{"compound": "Bi substituting for Ge at the NiGe(101)/Ge(111) interface", "system": "areal density 1.79 × 10¹⁴ cm⁻²", "method": "HSE", "remark": "a coarse k-mesh; an idealized interface; the same calculation in r2SCAN failed its lab check", "change in n-type Schottky barrier height (doped − undoped) [eV]": 0.06}
{"compound": "Pb₃Zn₃WO₆(PO₄)₂", "space_group": "P321", "method": "HSE", "calculated electronic band gap [eV]": 4.54}
{"compound": "Ti₅Te₄(100) (I4/m) deposited on CaCO₃(10-11) (R-3c)", "method": "r²SCAN+rVV10 with HSE06 band edges", "remark": "this method failed a lab check: a barrier's change between two metals on one substrate", "n-type Schottky barrier [eV]": 2.80, "p-type Schottky barrier [eV]": 4.33}
{"compound": "FeTaO₄", "space_group": "P2/c", "method": "r²SCAN+U", "Néel temperature T_N [K]": 49, "magnetic ordering temperature in the mean-field approximation [K]": 66, "Weiss constant θ [K]": -59, "bandwidth of the spin-wave dispersion [meV]": 8.1, "maximum magnon velocity v_max [km s⁻¹]": 5.0, "minimum spin-wave velocity [km s⁻¹]": 0.96, "observed": "FeTaO4 (P42/mnm): Néel temperature = 180 K, Curie-Weiss temperature = -456 K"}